DFT results

Task: estimate the HSE06 with spin–orbit coupling result for the CdSSe (Se fraction 0.5625)/Cd0.125Mg0.875S0.25Te0.75 heterojunction grown on GaSb(001).
Answer: conduction-band edge of Cd0.125Mg0.875S0.25Te0.75 above that of CdS0.4375Se0.5625 1.213 eV, calculated energy gap of CdS0.4375Se0.5625 1.574 eV and calculated energy gap of Cd0.125Mg0.875S0.25Te0.75 2.394 eV

Q: What does a dielectric-dependent hybrid with spin–orbit coupling give for the YScO3/Sr0.5Pb0.5Sn0.25Ti0.75O3 heterojunction grown on SrTiO3(001) (remark: this method failed a lab check: barrier for electrons)?
A: The conduction-band edge of Sr0.5Pb0.5Sn0.25Ti0.75O3 above that of YScO3 is -3.144 eV.